r2SCAN+rVV10 run on Ir4 Ni4 Pd1 (space group I4/mmm, tetragonal) finished: volume = 13 Å³ per atom